{"compound": "beta-Sn3N4", "space_group": "P63/m", "method": "DFT (LDA)", "cell volume V [Å³]": 222.2, "number of atoms in the cell": 14}
{"compound": "Hf₇SnB₁₂Sb", "space_group": "P3m1", "method": "DFT-PBEsol", "cell volume V [Å³]": 249.9, "number of formula units Z": 1}
{"compound": "In₄NP₃", "space_group": "Pmm2", "method": "PET-MAD-S 1.6 (machine-learned potential)", "cell volume V [Å³]": 182.0, "number of atoms in the cell": 8}
{"compound": "TaNb2", "space_group": "I4/mmm", "method": "DFT (r2SCAN)", "cell volume V (6 atoms) [Å³]": 108.1}
{"compound": "Ru₆BSi₂", "space_group": "P6̄2m", "method": "DFT-PBEsol", "cell volume V [Å³]": 109.7, "number of formula units Z": 1}
{"compound": "Nb₄Pt", "space_group": "Fmmm", "method": "hybrid DFT (HSE06)", "cell volume V [Å³]": 343.7, "number of atoms in the cell": 20}
{"compound": "CsCl", "space_group": "P63/mmc", "method": "DFT-PBEsol", "cell volume V [Å³]": 201.3, "number of formula units Z": 2, "volume per atom [Å³]": 50.33}
{"compound": "Cs2NaTiCl6", "space_group": "Fm-3m", "method": "DFT-PBEsol", "cell volume V [Å³]": 1091, "number of formula units Z": 4}
{"compound": "CsCuCl₂", "space_group": "R3̄m", "method": "hybrid DFT (HSE06)", "remark": "doubtful: two programs disagree under PBEsol", "cell volume V (hexagonal axes, Z = 3) [Å³]": 565.6}
{"compound": "TiVCN", "space_group": "P4/mmm", "method": "DFT-PBEsol", "cell volume V (4 atoms) [Å³]": 36.20}
{"compound": "TaAu₂", "space_group": "Cmcm", "method": "DFT (r2SCAN)", "cell volume V (Z = 4) [Å³]": 206.8}
{"compound": "Sc2BiAlO6", "space_group": "R3", "method": "SevenNet-0 (machine-learned potential)", "cell volume V (hexagonal axes, 30 atoms) [Å³]": 364.3}
{"compound": "CSi₃", "space_group": "Fmm2", "method": "DFT-PBE", "cell volume V [Å³]": 250.4, "number of formula units Z": 4, "volume per atom [Å³]": 15.65}
{"compound": "Y2Ag4In3", "space_group": "P-3m1", "method": "DFT-PBEsol", "cell volume V (9 atoms) [Å³]": 187.6}
{"compound": "HfGe2", "space_group": "P6222", "method": "DFT (r2SCAN)", "cell volume V [Å³]": 158.2, "number of atoms in the cell": 9}
{"compound": "Tl₄SrBr₆", "space_group": "R3̄c", "method": "r2SCAN+rVV10", "cell volume V (hexagonal axes, Z = 6) [Å³]": 2286}
{"compound": "L10 NiCu", "method": "SevenNet-0 (machine-learned potential)", "cell volume V [Å³]": 22.65, "number of atoms in the cell": 2, "volume per atom [Å³]": 11.33}
{"compound": "silver bismuth selenide (AgBiSe₂)", "space_group": "R3m", "method": "WC", "cell volume V (hexagonal axes) [Å³]": 356.1, "number of formula units Z": 3}
{"compound": "Ga₅Si", "space_group": "P1̄", "method": "DFT (r2SCAN)", "cell volume V (72 atoms) [Å³]": 1398}
{"compound": "Ga₆As₃P₂Sb", "space_group": "Cm", "method": "GFN1-xTB (tight binding)", "cell volume V [Å³]": 610.5, "number of atoms in the cell": 24}
{"compound": "Au₄SnSiBi₄", "space_group": "Pm", "method": "HISS", "cell volume V (10 atoms) [Å³]": 261.9, "volume per atom [Å³]": 26.19}
{"compound": "LaYSbBi", "space_group": "R3m", "method": "MS0", "cell volume V (hexagonal axes, Z = 3) [Å³]": 393.0}
{"compound": "BeZnMg₆S₈", "space_group": "Amm2", "method": "SG4", "cell volume V [Å³]": 665.5, "number of formula units Z": 2, "volume per atom [Å³]": 20.80}
{"compound": "MgHCl", "space_group": "P6₃/mmc", "method": "DFT (r2SCAN)", "cell volume V [Å³]": 117.4, "number of atoms in the cell": 6}